Formula  Symmetry  Case  Method  Remark  Result  measured
Ba2Ca3Bi4  P21/c  holes  r2SCAN with spin–orbit coupling  The undoped crystal's own electrons and holes change the coefficient by 10 μV/K or more up to 10¹⁸ per cm³ at 300 K, up to 10¹⁹ at 600 K and up to 10²⁰ at 900 K, and the second set's often at heavier doping and lower temperature too. Those values hang on the gap, and on giving electrons and holes the same relaxation time. r2SCAN usually makes a gap too narrow. HSE06 gives these bands a gap of 0.31 eV  maximum S²σ/τ at 300 K 6.2 ×10¹⁰ W/(m K² s); maximum S²σ/τ at 600 K 11 ×10¹⁰ W/(m K² s); maximum S²σ/τ at 900 K 12 ×10¹⁰ W/(m K² s)  -
AgCoF4  Cmmm, #65  -  r2SCAN+U  -  electron density-of-states effective mass 9.8 mₑ; 300 K effective density of conduction-band states N_C 7.7e+20 cm⁻³; energy of the next same-spin conduction band above the lowest conduction band 0.36 eV; hole mass 3.5 mₑ; m_dh* 3.6 mₑ; effective density of states in the valence band at 300 K 1.7e+20 cm⁻³  -
CaZn3O4  Pmn2_1, #31  -  HSE06  -  computed energy gap 3.05 eV  -
Sr2Ir2Ga  C2/c, #15  -  r2SCAN  -  average volume per atom 23.0 Å3/atom  -
Y3Al5O12  Ia-3d, #230  Cu_i diffusion, garnet, doubly positive, unpaired electrons: 1  HSE06  -  barrier to migration in the [1 -1 -1] direction 0.56 eV  -
W2MoSi6  C222, #21  -  r2SCAN  -  K_0 233 GPa  -
MgMnAu4  P4/mmm, #123  -  r2SCAN  -  modulus of rigidity (G) 26.6 GPa; tensile modulus 74.3 GPa; ν 0.40; mass per unit volume 14 g cm⁻³; bulk modulus −V(∂P/∂V) 116 GPa; universal anisotropy index A^U 11  -
La3GaSi3  Imm2, #44  -  r2SCAN  -  average volume per atom 24.5 Å3/atom  -
HgFeBr4  P-42c, #112  -  r2SCAN+U+rVV10  -  magnetic moment 0.00 μB per atom  -
BaAl2S4  Cccm, #66  at 300 K  r2SCAN+rVV10  -  v_median of heat carriers along the axis of largest κ 2.9 km/s; median lifetime of heat-carrying phonons along the direction of highest thermal conductivity 5.1 ps  -
Ti3V2  R-3m  -  r2SCAN  -  average volume per atom 15.6 Å3/atom  -
La5Si3  I4/mcm, #140  -  r2SCAN  -  mean atoms-in-molecules (AIM) charge on La 1.09 e; mean atoms-in-molecules (AIM) charge on Si -1.81 e  -
Ba12Ir2Au5  C2/m, #12  -  r2SCAN  -  K_0 21 GPa  -
CsRbVS3  C2/m, #12  at 300 K  r2SCAN+rVV10  -  wavenumber below which modes carry 50% of the heat in a polycrystal with 100 nm grains 32 1/cm; wavenumber below which modes carry 90% of the heat in a polycrystal with 100 nm grains 70 1/cm  -
ordered KTa0.5Nb0.5O3  Imm2, #44  -1% biaxial strain in the (010) plane  PBEsol  -  wavenumber of the lowest-lying optical phonon at the Brillouin zone centre (negative if imaginary) -141.4 1/cm; isotropically averaged refractive index n(λ → ∞) 2.429  KTa0.5Nb0.5O3 (alloy): refractive index 2.275 (film, at 488 nm)
Mg6Rh  Cmcm, #63  compare: elements  RPBE  -  GGA-RPBE atomic volume 21.37 Å3/atom; RPBE enthalpy of formation ΔH_f at 0 K -0.191 eV/atom  -
Zr3Ti2Au3  P6_3/mcm, #193  -  r2SCAN  -  11 component of the elastic stiffness tensor in Voigt notation 206 GPa; 12 component of the elastic stiffness tensor in Voigt notation 119 GPa; 13 component of the elastic stiffness tensor in Voigt notation 95.2 GPa; 33 component of the elastic stiffness tensor in Voigt notation 217 GPa; 44 component of the elastic stiffness tensor in Voigt notation 47.8 GPa  -
TiAgCuSn  F-43m  on the lattice of TiRhCuSn  HSE06  doubtful  DOS near E_F (about ±0.2 eV) 0.373 states/eV per atom; max. atomic spin moment m_s 0.000 Bohr magnetons  -
CuCo2Se3  P-3m1, #164  -  r2SCAN  -  average volume per atom 17.8 Å3/atom  -
ZrNb2C2  Immm, #71  -  r2SCAN  -  ρλ product along the least favorable axis 37.7 ×10⁻¹⁶ Ω m²  -
CaCu3Zn2  P6/mmm, #191  -  r2SCAN  -  average volume per atom 15.6 Å3/atom  -
SnO2  I4/m, #87  on the lattice of PbO2  SevenNet-0+D3(BJ) (machine-learned potential)  -  wavenumber of the lowest-lying optical phonon at the Brillouin zone centre (negative if imaginary) 76.89 1/cm  -
SrH2Br4  I-42d  -  r2SCAN+rVV10  -  electron density-of-states effective mass 1.2 mₑ; 300 K effective density of conduction-band states N_C 3.5e+19 cm⁻³; energy separation to the next conduction band 0.30 eV; hole mass 2.4 mₑ; m_dh* 4.0 mₑ; effective density of states in the valence band at 300 K 2e+20 cm⁻³  -
Ag2BiAlSe4  Pmn2_1, #31  -  r2SCAN shifted to the HSE06 gap with spin–orbit coupling  -  computed excess of the optical onset over the energy gap 0.31 eV; direct absorption onset at α = 10 μm⁻¹ 1.78 eV; α_dir(589 nm) 21 per μm; limiting efficiency of a 0.5-micrometre-thick solar cell based on the direct absorption spectrum 23.3 %  -